With r²SCAN, we obtain for HfTaP (Pnma) a net moment per formula unit of 0.00 μB. With r²SCAN, we obtain for NaMnO₄ (No. 74) a net moment per formula unit of 0.00 μB.